DFT results

* ZrRuRhGa (F-43m), +3.38% shear strain between [110] and [001]: PBEsol+DMFT γ 0.888 mJ/(mol K²)
* V3Ag (Pm-3n): PBEsol+DMFT γ 40.28 mJ/(mol K²)
* AgCuPSe₄ (No. 82): r2SCAN+rVV10 heat capacity at 50 K and constant volume 70.0 J/(mol K), heat capacity at 100 K and constant volume 116.2 J/(mol K), heat capacity at 200 K and constant volume 151.9 J/(mol K), heat capacity at 298 K and constant volume 163.1 J/(mol K), heat capacity at 600 K and constant volume 171.5 J/(mol K), heat capacity at 1000 K and constant volume 173.6 J/(mol K)
* Sc4Hf2Si6O19N2 (C2/m): first-order quasi-harmonic phonons in HSE06 (with r2SCAN's k-mesh correction) HSE06 direction-averaged linear CTE at 300 K 2.4 ppm/°C, mean α_L (HSE06, 300–1000 K) 3.7 ppm/°C, Grüneisen γ (300 K, HSE06) 0.54, isochoric temperature derivative of pressure at 300 K from the HSE06 hybrid functional 1.26 MPa/K, B_Reuss at 300 K from HSE06 175.6 GPa, constant-pressure heat capacity C_p at 300 K (HSE06) 548 J/(mol K)
* calcium iridium germanide (Ca₃Ir₄Ge₁₃) (No. 223): r2SCAN E above hull 35 meV/atom, cohesion energy 4.68 eV per atom, D(E_F) 0.34 per eV per atom, band value of the electronic specific heat coefficient 16.2 mJ/(mol K²), crystal density 8.23 g/cm³, ΔH_f (incl. SOC) -0.411 eV per atom
* SrCu8Zn4 (I4/mmm): r2SCAN E above hull 68 meV/atom, cohesion energy 3.04 eV per atom, D(E_F) 0.36 per eV per atom, band value of the electronic specific heat coefficient 10.9 mJ/(mol K²), crystal density 7.72 g/cm³
* intermetallic Sc₃Pt₈In₁₉ (No. 194), element: Sc: a learned potential, harmonic, at constant volume, without any electrons' part, on a structure that the potential relaxed and DFT didn't harmonic phonon heat capacity at 298 K calculated with a machine-learned potential 726 J/(mol K)
* MgScNO (No. 123): r2SCAN min. optical phonon freq. at Γ (imag. as negative) 254.4 cm^-1, mean linear thermal expansivity at 300 K 9.001 ppm/°C, linear thermal expansivity normal to the c-axis at 300 K 10.03 ppm/°C, linear expansion coefficient α_∥c at 300 K 6.944 ppm/°C, average Grüneisen parameter at 300 K 1.726, molar heat capacity at constant pressure and 300 K 76.64 J/(mol K)
* intermetallic CeMnNi₄ (No. 216): r2SCAN E above hull 6 meV/atom, cohesion energy 4.61 eV per atom, D(E_F) 0.45 per eV per atom, band value of the electronic specific heat coefficient 6.36 mJ/(mol K²), crystal density 8.64 g/cm³
* TaOsP (Pnma): r2SCAN, harmonic, at constant volume lattice specific heat at 298 K in the harmonic approximation (r2SCAN) 67.5 J/(mol K)
* NiAsO4 (I41md): PBEsol+DMFT γ 24.108 mJ/(mol K²)
* glassy Cu₀.₆₆Si₀.₃₄: r2SCAN (remark: a learned potential made the glass; some cells are partly ordered) vibrational entropy at 300 K 3.86 k_B per atom, zero-point energy (ZPE) 35.6 meV/atom
* Ta3V (Fm-3m), (110) surface, 6.8 Å film: PBEsol+DMFT γ 14.744 mJ/(mol K²)
* hafnium titanium antimonide (HfTiSb) (No. 129): r2SCAN E above hull 0.0 meV/atom, cohesion energy 5.12 eV per atom, D(E_F) 0.60 per eV per atom, band value of the electronic specific heat coefficient 4.29 mJ/(mol K²), crystal density 9.59 g/cm³, ΔH_f (incl. SOC) -0.587 eV per atom
* intermetallic Ni₄Pd₅Cu (No. 123): r2SCAN E above hull 45 meV/atom, cohesion energy 4.29 eV per atom, D(E_F) 1.12 per eV per atom, band value of the electronic specific heat coefficient 26.5 mJ/(mol K²), crystal density 10.61 g/cm³
* intermetallic Sc₂RuNi (No. 225), (110) slab, 4.4 Å thick: PBEsol+DMFT γ 4.600 mJ/(mol K²)
* barium iridium gallium boride (BaIr₂Ga₂B) (No. 123): r2SCAN E above hull 82 meV/atom, cohesion energy 5.22 eV per atom, D(E_F) 0.41 per eV per atom, band value of the electronic specific heat coefficient 5.82 mJ/(mol K²), crystal density 10.16 g/cm³, ΔH_f (incl. SOC) -0.513 eV per atom
* zirconium nickel boride (Zr₂Ni₂₁B₆) (No. 225): r2SCAN E above hull 0.0 meV/atom, cohesion energy 5.41 eV per atom, D(E_F) 0.66 per eV per atom, band value of the electronic specific heat coefficient 45.2 mJ/(mol K²), crystal density 8.50 g/cm³
* calcium ruthenium phosphide (CaRu₂P₂) (No. 139): r2SCAN entropy of lattice vibrations at 50 K 7.5 J/(mol K), entropy of lattice vibrations at 100 K 32.0 J/(mol K), entropy of lattice vibrations at 200 K 85.0 J/(mol K), entropy of lattice vibrations at 298 K 126.5 J/(mol K), entropy of lattice vibrations at 600 K 208.0 J/(mol K), entropy of lattice vibrations at 1000 K 270.0 J/(mol K)
* CsCl-type VRu: r2SCAN entropy of lattice vibrations at 50 K 5.6 J/(mol K), entropy of lattice vibrations at 100 K 20.8 J/(mol K), entropy of lattice vibrations at 200 K 47.4 J/(mol K), entropy of lattice vibrations at 298 K 65.4 J/(mol K), entropy of lattice vibrations at 600 K 99.2 J/(mol K), entropy of lattice vibrations at 1000 K 124.4 J/(mol K)
* intermetallic Ba₂Ir₃PtSn₄ (No. 115): r2SCAN E above hull 51 meV/atom, cohesion energy 4.97 eV per atom, D(E_F) 0.78 per eV per atom, band value of the electronic specific heat coefficient 18.3 mJ/(mol K²), crystal density 10.69 g/cm³, ΔH_f (incl. SOC) -0.531 eV per atom
* molybdenum chromium boride (Mo₂CrB₂) (No. 71): r2SCAN E above hull 50 meV/atom, cohesion energy 5.80 eV per atom, D(E_F) 0.57 per eV per atom, band value of the electronic specific heat coefficient 6.70 mJ/(mol K²), crystal density 8.38 g/cm³
* CsInSi₇Te₁₂ (No. 1): r2SCAN, harmonic ω_upper/ω_lower of the lowest phonon gap (r2SCAN, 1 if none) 1.14, DFT-r2SCAN zero point energy 31.5 meV/atom, vibrational entropy S_vib at 298 K (r2SCAN) 886 J/(mol K)
* CoGaAl2 (Cmcm): PBEsol+DMFT γ 4.500 mJ/(mol K²)